DFT results

stibivanite (VSb2O5) [C2/c]
functional: r²SCAN+U and HSE06
strongest infrared line wavenumber: 518 cm^-1
IR intensity of the most intense mode: 1286 km/mol
total infrared absorption intensity: 6473 km/mol
max. polar LO freq.: 1024 cm^-1